Calculated properties

r2SCAN+U run on EuCrGeO5 (Pbam) finished: energy of formation = -2.56 eV/atom
DFT-HSE06 run on BaSrAgSbO6 (I-4) finished: energy of formation = -1.67 eV/atom
r2SCAN+rVV10 run on TlCaSCl (R3m) finished: energy of formation = -1.83 eV/atom
TM run on Cs4SeS5 (Cm) finished: energy of formation = -0.96 eV/atom
DFT-r2SCAN run on 4H-SiC (P63mc) finished: energy of formation = -0.30 eV/atom; vs measured: formation enthalpy = -66.6 kJ/mol, or -0.345 eV/atom (4H)
DFT-r2SCAN run on Zr2RuOsFe2Sn2 (P-42m) finished: energy of formation = -0.24 eV/atom
DFT-r2SCAN run on CaGdO(BO3) (Pnma) finished: energy of formation = -3.33 eV/atom
DFT-r2SCAN run on La3Ta2P2N4 (I4/mmm) finished: energy of formation = -1.55 eV/atom
r2SCAN+rVV10 run on TlNiNpSe3 (P21/m) finished: energy of formation = -0.98 eV/atom
DFT-HSE06 run on BaLaNb2O3N3 (Pc) finished: energy of formation = -2.16 eV/atom
r2SCANh run on EuIrGe3 (I4mm) finished: energy of formation = -0.64 eV/atom
SevenNet-l3i5 (machine-learned potential) run on Ta12RhAuSb2 (Pmm2) finished: energy of formation = -0.13 eV/atom
MACE-MPA-0 (machine-learned potential) run on AgCuO (P21/m) finished: energy of formation = -0.34 eV/atom
DFT-HSE06 run on Au3Cu2 (R-3m) finished: energy of formation = -0.03 eV/atom
r2SCAN+rVV10 run on Rb2LiTlBr5 (Cmc21) finished: energy of formation = -1.48 eV/atom
PET-OMat-S (machine-learned potential) run on NiAu6Cu5 (Immm) finished: energy of formation = -0.04 eV/atom
DFT-r2SCAN run on Ca3NiSi6 (R-3m) finished: energy of formation = -0.45 eV/atom
DFT-HSE06 run on CdZr3S (Cmcm) finished: energy of formation = -0.80 eV/atom
DFT-r2SCAN run on La2Pt2Ag (P4/mbm) finished: energy of formation = -1.00 eV/atom
RPA@r2SCAN run on SrGeS3 (Pm-3m) finished: energy of formation = -0.94 eV/atom
RPA@r2SCAN run on tetragonal Mo2B finished: energy of formation = -0.33 eV/atom; vs measured: formation enthalpy = -106.8 kJ/mol, or -0.369 eV/atom (tetragonal)
DFT-PBEsol run on SrAlF6 (Fm-3m) finished: energy of formation = -3.17 eV/atom
DFT-r2SCAN run on Sc4HfPt5 (P4/mmm) finished: energy of formation = -1.25 eV/atom
AM05 run on PbTiSe3 (P-1) (remark: doubtful: it includes the strain energy of another functional's geometry) finished: energy of formation = -0.78 eV/atom